Simulation summary

Within PET-OMat-S (machine-learned potential), sederholmite (nickel monoselenide) is found to have a B_0 of 110 GPa.